Computed values

DFT-PBE predicts that Ir3YbB2 in #191 has a magnetic moment per formula unit of 0.17 μB.
r2SCAN+rVV10 gives Ag3LaSb2 in #129 a net magnetic moment of 0.00 μB/formula unit.